Computed values

DFT-r2SCAN gives Sr2CuReO6 (C2/m) an n-type DOS effective mass of 2.0 m0, an effective density of states in the conduction band at 300 K of 7.3e+19 cm⁻³, an energy of the next conduction band above the lowest one of 0.01 eV, a valence-band hole effective mass of 1.1 m0, a hole DOS mass m$_{dh}$ of 5.4 m0 and a valence-band effective DOS at 300 K of 3.1e+20 cm⁻³.
DFT-r2SCAN gives EuAuIn2 (Cmcm) an elastic constant C$_{44}$ of 31.7 GPa, an elastic constant C$_{55}$ of 53.2 GPa and an elastic constant C$_{66}$ of 24.3 GPa.
PET-MAD-S 1.6 (machine-learned potential) gives Cu$_{2}$Pd$_{3}$V (P4/mmm, tetragonal) a V/N of 13.5 Å^3/atom.
PBEsol+U predicts that VZnO$_{3}$ (Cmcm, orthorhombic) has a frequency of the most intense IR-active phonon of 502 cm^-1, an absolute infrared intensity of the most intense band of 1159 km/mol, a sum of IR intensities of 3457 km/mol and a highest longitudinal-optic (LO) polar mode frequency of 1049 cm^-1.